CoPdSn2 (P-3m1) by PET-OMat-S (machine-learned potential) → Voigt–Reuss–Hill shear modulus 42.21 GPa, isotropic Young's modulus in the Voigt–Reuss–Hill (VRH) scheme 112.2 GPa, single-crystal elastic constant C11 144.5 GPa, single-crystal elastic constant C12 98.77 GPa, single-crystal elastic constant C13 78.08 GPa, single-crystal elastic constant C33 183.7 GPa